Simulation summary

LDA gives KCaRhH₆ (No. 216) a net magnetic moment of 0.00 μB/formula unit. r²SCAN predicts that Co₃PdNi₂ (No. 156) (remark: another spin order may be lower) has a net magnetic moment of 7.26 μB/formula unit. PBE gives Sc₃Pt₅ (No. 65) a net magnetic moment of 0.00 μB/formula unit. HSE06 gives Li₂CaMn₃O₈ (No. 166) (remark: another spin order may be lower) a net magnetic moment of 9.00 μB/formula unit. r²SCAN predicts that CuZr₃Te₆ (No. 157) has a net magnetic moment of 0.00 μB/formula unit. r2SCAN+rVV10 gives NbRuS₄ (No. 6) a net magnetic moment of 0.00 μB/formula unit. r2SCAN+rVV10 predicts that CsTeSe₃ (No. 14) has a net magnetic moment of 0.00 μB/formula unit. r²SCAN gives L12 Cu₃Al a net magnetic moment of 0.00 μB/formula unit. r2SCAN+U gives MgFeCrO₄ (No. 91) a net magnetic moment of 2.00 μB/formula unit. r²SCAN predicts that MoCrNi6 (Fmmm) has a net magnetic moment of 0.00 μB/formula unit. r²SCAN gives BaPd₃Si₅ (No. 186) a net magnetic moment of 0.00 μB/formula unit. r²SCAN gives BaP₂V₂O₈ (No. 147) a net magnetic moment of 0.00 μB/formula unit.